RaAcAu3Pb in P3m1, wavelength: 633, thickness: 10; r2SCAN, for the best-conducting or the mean polarisation; energy of the lowest plasmon for the best-conducting or the mean polarisation 9.31 eV
Heusler Pd2ZrAl in Fm-3m; r2SCAN, for the best-conducting or the mean polarisation; energy of the lowest plasmon for the best-conducting or the mean polarisation 14.91 eV
Lu4NH4 in P-3m1, wavelength: 633, thickness: 10; PBE, for the best-conducting or the mean polarisation; energy of the lowest plasmon for the best-conducting or the mean polarisation 15.56 eV
YPd2In in P63/mmc; r2SCAN, for the best-conducting or the mean polarisation (remark: above a zero of ε1 at 2.60 eV that is too damped to count); energy of the lowest plasmon for the best-conducting or the mean polarisation 11.86 eV
NaTcO3 in Pm-3m; r2SCAN, for the best-conducting or the mean polarisation; energy of the lowest plasmon for the best-conducting or the mean polarisation 2.40 eV
CaZn2Ga2 in I4/mmm, wavelength: 633, thickness: 10; PBEsol, for the best-conducting or the mean polarisation; energy of the lowest plasmon for the best-conducting or the mean polarisation 12.76 eV
MgCd5Zn2 in Amm2; r2SCAN, for the best-conducting or the mean polarisation; energy of the lowest plasmon for the best-conducting or the mean polarisation 8.81 eV
half-Heusler MgPdSb; r2SCAN, for the best-conducting or the mean polarisation; energy of the lowest plasmon for the best-conducting or the mean polarisation 2.12 eV
GeNbS4 in Pm; r2SCAN, for the best-conducting or the mean polarisation (remark: above a zero of ε1 at 1.20 eV that is too damped to count); energy of the lowest plasmon for the best-conducting or the mean polarisation 20.02 eV
barium tritelluride (BaTe3) in Cmcm; r2SCAN, for the best-conducting or the mean polarisation; energy of the lowest plasmon for the best-conducting or the mean polarisation 3.42 eV
Zr3Be2C4 in R-3m; r2SCAN+rVV10, for the best-conducting or the mean polarisation; energy of the lowest plasmon for the best-conducting or the mean polarisation 20.42 eV
Lu3ScS2Br4 in P3m1; r2SCAN+rVV10, for the best-conducting or the mean polarisation; energy of the lowest plasmon for the best-conducting or the mean polarisation 19.46 eV